## monoclinic Li2NiMn2AlO8 [No. 12], double counting: following, bands: pbesol, kelvin: 600
PBEsol+DMFT at 600 K results
magnetic-ion character at the poorer band edge in DMFT, set to 0 if gapless or if a wide band determines the gap: 42 %